## HgCu3S3Te (P3m1, No. 156)
HSE06 hybrid DFT results
calculated band gap: 0.0 eV